{"formula": "SrHgCd", "sg": "P-6m2", "xc": "r2SCAN", "E_form [eV per atom]": -0.47}
{"formula": "Y4Ag3Al", "sg": "Pmm2", "xc": "r2SCAN", "E_form [eV per atom]": -0.32}
{"formula": "BaH2S8", "sg": "P-1", "xc": "r2SCAN+rVV10", "E_form [eV per atom]": -0.45}
{"formula": "TlNpPuO6", "sg": "C2/m", "xc": "r2SCAN+U", "E_form [eV per atom]": -2.55}